Mn₄FeNi₅ (P2/m) / MACE-MPA-0 (machine-learned potential) / average volume per atom 11.1 A^3/atom
C₂₆H₂₄Br₂CoN₄O₈ (P1̄) / r²SCAN+rVV10 shifted to the HSE06 gap / refractive index at 30° from [001] at a wavelength of 589 nm 1.65 / refractive index at 589 nm in a direction 39° from the b axis 1.71 / RI at 589 nm (vibration direction 30° from a) 1.91
Mg₄ZnIn₄ (I4/mmm) / r2SCAN / CIE L* 95 / CIE 1976 a* coordinate 0.00 / CIELAB b* -1 / CIELAB chroma C* 1
InSn2SbTe5 (Cmc21) / r²SCAN+rVV10 / energy above the ground-state hull 32 meV/atom / crystal binding energy relative to isolated atoms 3.01 eV atom⁻¹ / crystal density 6.18 g/cm^3 / spin-orbit-corrected formation energy per atom -0.237 eV atom⁻¹
rhombohedral BaTiO3 (R3m) / r2SCAN / electron polaron level below the CBM 0.91 eV / E_ST (electron) 0.27 eV / depth of the small electron polaron state localised on titanium 0.91 eV
CaZn₂Ge₂ (C2/m) / r2SCAN / avg. Im ε_inter for λ from 800 to 2500 nm 23
Mg3Pd12Sn (P4/mmm) / r2SCAN (remark: metallic, and in good metals electrons carry most of the heat) / bulk/shear modulus ratio 3.40 / compressional wave velocity 4.57 km/s / S-wave velocity V_S 2.10 km/s / Debye velocity 2.37 km/s / Debye temperature T_D 284 K / minimal lattice thermal conductivity (k_min) 0.79 W/(m·K)
KGaO₂ (potassium metagallate) (I4̄2d), (101) surface / r2SCAN / surface IP 3.72 eV